First-principles data

At the SevenNet-l3i5 (machine-learned potential) level, In2Ga2P3As [Pm] shows a conventional cell volume (8 atoms) of 194.4 Å³ and a volume per atom of 24.29 Å³.